monoclinic EuTeO₄ (No. 3); r2SCAN; mean Bader charge (Eu) 2.04 e; mean Bader charge (Te) 3.02 e; mean Bader charge (O) -1.26 e
cubic InCr₄S₈ (indium chromium sulfide) (No. 216); r2SCAN; site moments (Cr) 2.68 μB
monoclinic Rb₃CeSc₂Se₆ (rubidium cerium scandium selenide) (No. 12); r2SCAN+rVV10; field gradient Vzz (Sc) 0.33 ×10²¹ V/m²; field gradient's asymmetry (Sc) 0.27; quadrupole coupling size (Sc) 1.74 MHz; highest NQR line (Sc) 0.370 MHz
orthorhombic Pt₃Si (platinum silicide) (No. 62), electrons; r2SCAN+SOC (remark: The undoped crystal's own electrons and holes change the coefficient by 10 μV/K or more up to 10²¹ per cm³ at 300 K, up to 10²¹ at 600 K and up to 10²¹ at 900 K, and the second set's often at heavier doping and lower temperature too. Those values, of which some even have their sign reversed, hang on the overlap, and on giving electrons and holes the same relaxation time); Seebeck coefficient at 300 K (doping 1e+18 per cm³) 4 μV/K; Seebeck coefficient at 300 K (doping 1e+19 per cm³) 4 μV/K; Seebeck coefficient at 300 K (doping 1e+20 per cm³) 2 μV/K; Seebeck coefficient at 300 K (doping 1e+21 per cm³) -11 μV/K
zircon-type YAsO4 (I41/amd); r2SCAN; calculated band gap 4.9 eV
ZrMo2O8 (Pmn21); MPB, on r2SCAN with the gap of HSE06; shortest wavelength at which a waveguide's dispersion is anomalous 749 nm
tetragonal intermetallic LaIn₃ (No. 139); r2SCAN; mean Bader basin volume (La) 24.1 Å³; mean Bader basin volume (In) 28.5 Å³
(0001)-oriented hexagonal Tc₃Li₆N₆HF₂ surface (No. 194); r2SCAN; surface ionization energy 6.3 eV
cubic intermetallic Ti₆InSn (No. 200); r2SCAN; net moment 0.9 μB per atom
Ti3InC4 (Pm-3m); r2SCAN; net moment 0.0 μB per atom
trigonal RbSnSb (rubidium tin antimonide) (No. 156); r2SCAN; mean electron mass 0.12 electron masses
amorphous Si0.6Al0.4O1.8 on monolayer MoSe2; r2SCAN (remark: a learned potential made the glass; this method failed its lab check); insulator density 2.327 g/cm³; insulator's optical permittivity 2.228
triclinic C₁₄H₁₀N₄O₆Zn (No. 2); r2SCAN+rVV10; energy of formation -0.4 eV per atom
cubic intermetallic TiNiZnIn (No. 216), neutral Va_Ni, 32 atoms per supercell, pure elements as reference; r2SCAN; defect formation energy 1.1 eV
Zn2TiO4 (P4322), Ta substituting for Ti, 1 in 4; vdW-DF2 (remark: doubtful: it includes the strain energy of another functional's geometry); substitution energy 1.2 eV
GaSn2Bi (R3m); r2SCAN+rVV10; reflectance (450 nm) 79 %; reflectance (550 nm) 70 %; reflectance (633 nm) 74 %; reflectance (650 nm) 74 %
rhombohedral MgCdTe₂ (magnesium cadmium telluride) (No. 160), Cd 3d5/2 core level; HSE06; binding energy from the valence band top 402.01 eV
orthorhombic intermetallic Li₂Ga (No. 63); r2SCAN; states at the Fermi level per eV per atom of its element (Ga 4s) 0.028; states at the Fermi level per eV per atom of its element (Ga 4p) 0.49
tetragonal Zr₆Ba₂PCl₁₇ (No. 87); r2SCAN+rVV10; hole mass (in the ab plane) 8.0 m_e
junction between Si₁₋ₓGeₓ (x = 0.9375) and MgS (substrate: GaAs(110)); HSE06+SOC; hole barrier from the first layer into the second 3.259 eV; calculated first layer's gap 0.736 eV; calculated second layer's gap 4.532 eV
Ta(110) deposited on Ti-terminated CaTiO₃(010); r2SCAN+rVV10; spacing 1.19 Å
orthorhombic rubidium tetrathiotungstate (No. 62); r2SCAN+rVV10; electron mass (along b) 0.73 m_e; electron mass (along c) 1.7 m_e; electron mass (along a) 1.8 m_e
PdV4Te8 (R-3m); r2SCAN+rVV10; energy of formation -0.4 eV per atom
orthorhombic LaNi₂SnN (lanthanum nickel tin nitride) (No. 63); HSE06; calculated band gap 0.0 eV
monoclinic Rb₃NpO₄(OH)₂·3H₂O (No. 15); r2SCAN; isochoric specific heat at 298 K 0.495 J/(g K)
monoclinic boron carbide (No. 8); r2SCAN; band edge's slope at 300 K (valence edge at a fixed lattice) 0.10 meV/K; band edge's zero point shift (valence edge at a fixed lattice) 101 meV; band edge's shift at 300 K (valence edge at a fixed lattice) 112 meV
tetragonal RuTbAsO (No. 129); r2SCAN; bulk modulus 116 GPa
monoclinic C₁₀H₈N₂ (No. 14), uniaxial [001] strain of +3%; RS-DDH; calculated band gap 5.8 eV
monoclinic Nb₂Ir₂SnGe (niobium iridium tin germanide) (No. 6); r2SCAN; electron mass (along [101]) 0.26 m_e; electron mass (along [10−1]) 0.31 m_e; electron mass (along b) 0.31 m_e
hexagonal intermetallic CoAl₃ (No. 194), uniaxial ε_[0001] = +2.25%, ε_⊥ = 0; HSE12s; density of states within about 0.2 eV of the Fermi level 0.148 states/eV per atom; energy relative to the unstrained cell 6.373 meV/atom; uniaxial stress, positive in tension 6.524 GPa
tetragonal Ag₂MgSnS₄ (silver magnesium tin sulfide) (No. 111); GW (G₀W₀@r2SCAN); calculated band gap 1.8 eV
trigonal InHg₂SbTe₂ (No. 156); r2SCAN+rVV10; net moment 0.0 μB per atom